Calculations on the (001) surface plane of ScBiO3 (scandium bismuth oxide) (Pnma, #62) (11.1 Å thin film) with HSE yield a mean NN distance of 2.074 Å, a film thickness (nucleus to nucleus) of 9.940 Å and a minimum interatomic distance of 1.971 Å. Calculations on Ni on W's site in WMoS4 (Cmm2) (in the growth that favours it most) with r2SCAN+rVV10 with HSE06 band edges yield an energy of formation for net charge -4 with the electron chemical potential at the VBM of 8.19 eV. With r²SCAN, we obtain for the (001) surface plane of intermetallic Ca2Rh4ZnGa3 (P-4m2, #115) (outermost layer half a plane of Ca, subsurface Rh) a vacuum work function of 3.04 eV. With MACE-MPA-0 (machine-learned potential), we obtain for LuNiZn4 (P-6m2) a wavenumber of the lowest-lying optical phonon at the Brillouin zone centre (negative if imaginary) of 55.30 1/cm. Calculations on melt-quenched amorphous IGTO (Sn:Ga:In = 39:37:24) with r2SCAN+rVV10 (remark: a learned potential made the glass) yield a Born effective charge averaged over Ga atoms of 3.08 e, a Born effective charge averaged over In atoms of 3.33 e, a Born effective charge averaged over O atoms of -2.08 e and a Born effective charge averaged over Sn atoms of 4.03 e. Calculations on CaGdAl3O7 (calcium gadolinium aluminum oxide) (P21, #4) with r²SCAN yield an E_hull of 17 meV/atom, a crystal binding energy relative to isolated atoms of 6.48 eV/atom and a ρ_calc of 4.30 g/cm3. Calculations on Ag2MgInTe4 (silver magnesium indium telluride) (I-4, #82) with r2SCAN+rVV10 yield an ε_2^inter(3 eV) of 2.9 and an ε_2^inter(5 eV) of 8.7. With r2SCAN+rVV10 with HSE06 band edges, we obtain for fluorine incorporated on the selenium sublattice (FSe) in TlCuThSe3 (thallium copper thorium selenide) (Cmcm, #63) (site (0, 0.37, 0.57), multiplicity 8, Wyckoff letter f) an emission bandwidth at 300 K for hole capture by a center of charge -1 of 0.41 eV. In experiments on CaV2O6 (C2/m), the formation enthalpy is -2329.3 kJ/mol (single crystal, 298 K). With r2SCAN+U, we obtain for CaV2O6 (calcium vanadium oxide) (Pbcn, #60) a formation energy from the elements of -2.68 eV/atom. With r²SCAN, we obtain for KAc2(IO6)(O2) (P2/m) a formation energy from the elements of -2.00 eV/atom. With r²SCAN, we obtain for a defect pair of strontium incorporated on the hafnium sublattice and nitrogen incorporated on the oxygen sublattice (SrHf–NO) in m-HfO2 (remark: N_O–Sr_Hf(0) has rearranged away from the named sites; the host may rearrange around N_O–Sr_Hf(0)) a metastable (+/0) level relative to the valence band maximum of 0.86 eV. With r2SCAN+rVV10, we obtain for Rb2CuAuI6 (rubidium copper gold iodide) (C2/m, #12) a size of the Cu NMR quadrupolar coupling C_Q of 31.1 MHz and a highest NQR transition frequency for Cu of 15.7 MHz. With GGA-PBEsol, we obtain for intermetallic MgCd3Zr4Zn4 (I4mm, #107) a mean atomic volume of 18.8 Å³ per atom. Calculations on Al2B4NAs5 (Cm, #8) with TASK yield an electron band mass of 0.36 mₑ. With phonons at Γ and the response to a field (r2SCAN+rVV10), we obtain for SnAs2 (tin arsenide) (Pbam, #55) (temperature: 300, bands: hse06, carriers: electrons, doping: 19) a static dielectric constant used in AMSET of 15.9 and an effective polar phonon energy of 20 meV. Calculations on the (110) surface plane of Cu2CdSiTeSe3 (Cm, #8) (outermost layer half a plane of Te, subsurface Cu, from the bulk band edges) with HSE yield a surface electron affinity (EA) of 4.60 eV.